Simulation summary

With r2SCAN meta-GGA, we obtain for TiTa5C4 (space group C2/m) an orbital-resolved DOS at EF for Ti 3d (eV⁻¹ per Ti atom) of 0.39, an orbital-resolved DOS at EF for Ta 5d (eV⁻¹ per Ta atom) of 0.43 and an orbital-resolved DOS at EF for C 2p (eV⁻¹ per C atom) of 0.068.

With r2SCAN meta-GGA, we obtain for LaYMg14 (space group Amm2) a ΔEf of 0.02 eV per atom.

With r2SCAN with HSE06 band edges, we obtain for interstitial S in HgZnS2 (space group Cm) (remark: further charges may be stable) a (+2/0) transition level above the valence band of 0.69 eV and a (+2/0) transition level below the conduction band of 0.83 eV.

Calculations on Li2MgBr4 (space group Cmmm) with HSE06 hybrid DFT yield a calculated minimum direct band gap of 5.80 eV, a calculated band gap including spin-orbit coupling of 5.62 eV and a calculated Eg^dir (with SOC) of 5.62 eV.

Calculations on Cr4CoRh (space group F-43m) (1 + 1 superlattice) with DFT (PBEsol) yield a ΔEf of 0.12 eV per atom.

With r2SCAN+U+rVV10, we obtain for MnFeCl4 (space group C2/m) a TCW of 8.3 K.

With r2SCAN meta-GGA, we obtain for LaIn2Ge (space group P4/mmm) an interband part of Im ε(ω) at a photon energy of 3 eV of 9.0 and an interband part of Im ε(ω) at a photon energy of 5 eV of 6.8.

With r2SCAN meta-GGA, we obtain for CrRu2Pt3 (space group Amm2) (remark: doubtful) an energy of mixing ΔE_mix (reference states: CrRu5 and CrPt5, both in space group P-62m) of 59.53 meV per atom.

Calculations on LaMn2GeP (space group I4mm) with r2SCAN meta-GGA yield a Vzz(La) of -0.30 ×10²¹ V/m², an EFG asymmetry (La) of 0.00, an unsigned quadrupole coupling constant (QCC) of La of 1.49 MHz, a highest La NQR frequency of 0.319 MHz, a Vzz(Mn) of -0.91 ×10²¹ V/m² and an EFG asymmetry (Mn) of 0.00.

Calculations on a film of TiRu(110) on SnO2(110) with r2SCAN+rVV10 (remark: this method failed a lab check: work of separation) yield a W_sep of 3.08 J m-2.

With r2SCAN meta-GGA, we obtain for the (10-10) surface of GdPdIn (space group P-62m) (13.1 Å film) a vacuum work function of 3.32 eV.

Calculations on Cd5S4Se (space group R3m) (at 2 GPa) with HSE06 hybrid DFT yield a calculated Eg of 1.75 eV.